Calculated properties

Compound	Space group	System	Method	Remark	Result
WTl2Br6	Fm-3m	-	PBEsol	-	ΔE_f -0.72 eV/atom
NbZr2HfO	P4/mmm	-	r2SCAN	-	real part of the relative permittivity at 633 nm -4.7; imaginary part of the dielectric function at 633 nm 24
β-AuSe	C2/m	-	r2SCAN+rVV10	-	NN Au–Se separation 2.43 Å
GaVI2Br	Cmcm	-	HSE06	-	computed direct band gap 3.20 eV
Al4Sr3Si2	C2/m	-	r2SCAN	-	stiffness matrix element C46 -7.0 GPa
melt-quenched amorphous Si0.53Na0.26Al0.21O1.51	-	-	r2SCAN with HSE06's shift	a learned potential made the glass	computed optical gap E_opt from Tauc extrapolation 6.262 eV; refractive index at a wavelength of 633 nm 1.495
SrAl4S7	C2/c	-1% uniaxial strain along [010]	r2SCAN	-	strain energy per atom 0.474 meV atom⁻¹; uniaxial normal stress (compression negative) -0.620 GPa
Bi2InMg9	P4/mmm	-	r2SCAN	-	colour parameter L* 88; a* -1; colour coordinate b* -3; CIE 1976 a,b chroma 3
Cu2SrGeSe4	Ama2	n-type carriers	HSE06 with spin–orbit coupling	-	thermopower S with 1e+18 carriers/cm³ at 600 K -583 μV K⁻¹; thermopower S with 1e+19 carriers/cm³ at 600 K -386 μV K⁻¹; thermopower S with 1e+20 carriers/cm³ at 600 K -200 μV K⁻¹; thermopower S with 1e+21 carriers/cm³ at 600 K -58 μV K⁻¹
(100)-oriented Zn11Zr surface	I4_1/amd	-	r2SCAN	-	r2SCAN molecular adsorption energy of N2 -0.13 eV
tetragonal GeO2(100) on top of hexagonal Si3N4(11-20)	-	-	r2SCAN+rVV10	-	work of interfacial separation 1.91 J m⁻²; closest atomic contact across the interface 1.61 Å; interface dipole barrier -0.58 eV
(001)-oriented SrSiAs2O8 surface	C2/m	terminated by a half layer of Sr, with O beneath, from the bulk band edges	HSE06	-	VBM depth below vacuum 5.70 eV